r2SCAN meta-GGA gives Be3Si6H8F6 [C2] a total magnetic moment per atom of 0.00 μB/atom.
r2SCAN meta-GGA predicts that V2RhPt [P4/mmm] has an avg. Bader charge (V) of 1.09 e, an avg. Bader charge (Rh) of -0.81 e and an avg. Bader charge (Pt) of -1.37 e.